Simulation summary

Q: What does rev-vdW-DF2 give for tetragonal Mg3CdSn2O6 (P4mm, tetragonal)?
A: The unit cell volume is 197.2 Å³ and the number of atoms in the cell is 12.

Q: What does DFT-r2SCAN give for β-Sr2SiO4 (P21/c)?
A: The unit cell volume is 393.2 Å³ and the number of atoms in the cell is 28.

Task: estimate the DFT-PBEsol result for tetragonal Sr2H2BrI (P4mm, tetragonal).
Answer: cell volume V (6 atoms) 137.7 Å³

Q: What does DFT-r2SCAN give for rhombohedral BaGe2B6 (R3m, rhombohedral)?
A: The conventional cell volume (hexagonal axes, Z = 3) is 398.0 Å³.

Task: estimate the PET-OMat-S (machine-learned potential) result for monoclinic SrCuBiTe3 (P2_1/m, monoclinic).
Answer: unit cell volume (Z = 2) 391.9 Å³

Task: estimate the DFT-r2SCAN result for orthorhombic TaPdPt2 (Pmmn, orthorhombic).
Answer: unit cell volume (8 atoms) 123.4 Å³ and volume per atom 15.43 Å³

Task: estimate the WC result for cubic ordered Mg0.5Zn0.5Pt3 (Fm-3m, cubic).
Answer: volume of the unit cell 475.6 Å³ and number of atoms in the cell 32

Task: estimate the DFT-r2SCAN result for orthorhombic Ba2MgAsP (Cmc2_1, orthorhombic).
Answer: conventional cell volume (20 atoms) 632.8 Å³

Task: estimate the DFT-r2SCAN result for rhombohedral YAl(BO3)2 (R-3, rhombohedral).
Answer: volume of the conventional unit cell (hexagonal axes) 292.2 Å³ and number of atoms in the cell 30

Q: What does DFT-PBEsol give for orthorhombic VNbO4 (Cmmm, orthorhombic)?
A: The cell volume V is 129.7 Å³, the number of formula units Z is 2 and the volume per atom is 10.81 Å³.

Q: What does DFT-HSE06 give for trigonal barium zinc oxysulfide (P3m1, trigonal)?
A: The conventional cell volume is 86.15 Å³ and the number of atoms in the cell is 4.

Task: estimate the r2SCAN+rVV10 result for orthorhombic CdInBr3 (Pnma, orthorhombic).
Answer: unit cell volume (20 atoms) 589.0 Å³

Task: estimate the MACE-MPA-0 (machine-learned potential) result for orthorhombic HfGe3O8 (Immm, orthorhombic).
Answer: unit cell volume 251.3 Å³, number of atoms in the cell 24 and volume per atom 10.47 Å³

Task: estimate the DFT-PBEsol result for rhombohedral ScAlGeO (R-3m, rhombohedral).
Answer: conventional cell volume (hexagonal axes) 383.9 Å³ and number of atoms in the cell 24

Task: estimate the DFT-PBEsol result for YCo2P2 (Fmmm).
Answer: cell volume V 267.2 Å³ and number of atoms in the cell 20

Q: What does PET-OMat-S (machine-learned potential) give for monoclinic In3AlSb3As (Cm, monoclinic)?
A: The unit-cell volume (16 atoms) is 527.3 Å³.

Task: estimate the DFT-PBEsol result for hexagonal hafnium nitride (P-6m2, hexagonal).
Answer: unit cell volume 23.54 Å³, number of formula units Z 1 and volume per atom 11.77 Å³

Q: What does PET-OMAD-S (machine-learned potential) give for BaAg2Si2 (I4/mmm)?
A: The cell volume V (10 atoms) is 209.2 Å³.

Q: What does GFN1-xTB (tight binding) give for Ga5P2As3 (Imm2)?
A: The volume of the unit cell is 466.9 Å³, the number of formula units Z is 2 and the volume per atom is 23.34 Å³.

Task: estimate the DFT-HSE06 result for rhombohedral Al5Sb4As (R-3m, rhombohedral).
Answer: volume of the conventional unit cell (hexagonal axes) 664.3 Å³, number of formula units Z 3 and volume per atom 22.14 Å³

Task: estimate the DFT-r2SCAN result for Y2Ir3PdGe4 (P-4m2).
Answer: volume of the unit cell (Z = 1) 178.8 Å³

Task: estimate the DFT-r2SCAN result for tetragonal W4Mo5 (I4/mmm, tetragonal).
Answer: cell volume V 283.5 Å³ and number of formula units Z 2

Task: estimate the vdW-DF3-opt1 result for cubic CrAl4 (Im-3m, cubic).
Answer: volume of the conventional unit cell (Z = 2) 180.3 Å³ and volume per atom 18.03 Å³

Task: estimate the GFN1-xTB (tight binding) result for Co3Si (P63/mmc).
Answer: unit cell volume 83.95 Å³, number of formula units Z 2 and volume per atom 10.49 Å³

Task: estimate the DFT (LDA) result for trigonal TiNbNi2Zn2 (P-3m1, trigonal).
Answer: unit-cell volume 76.09 Å³ and number of atoms in the cell 6

Q: What does DFT-HSE06 give for triclinic Ni6O7 (P-1, triclinic)?
A: The unit-cell volume is 246.5 Å³ and the number of formula units Z is 2.

Q: What does r2SCAN+rVV10 give for orthorhombic BaSiS3 (Pnma, orthorhombic)?
A: The volume of the unit cell (20 atoms) is 482.0 Å³.

Q: What does r2SCAN+rVV10 give for trigonal BaY2Se3 (P-3m1, trigonal)?
A: The unit cell volume is 161.2 Å³ and the number of atoms in the cell is 6.

Task: estimate the DFT-r2SCAN result for tetragonal CoAgAl2 (I-4m2, tetragonal).
Answer: unit cell volume 109.6 Å³, number of formula units Z 2 and volume per atom 13.70 Å³

Task: estimate the r2SCAN+U result for rhombohedral Ag2Mn3Cl8 (R-3m, rhombohedral).
Answer: unit cell volume (hexagonal axes, 39 atoms) 920.8 Å³

Q: What does r2SCAN+U give for orthorhombic MnSe2O5 (Pbcn, orthorhombic)?
A: The volume of the conventional unit cell is 460.5 Å³ and the number of atoms in the cell is 32.

Q: What does MACE-MPA-0 (machine-learned potential) give for orthorhombic Ni4CuAg2 (Cmcm, orthorhombic)?
A: The cell volume V (28 atoms) is 367.0 Å³.